First-principles data

Al4Se3SH4 (space group P1); r2SCAN+D3(BJ); unit cell volume (12 atoms): 248.2 Å³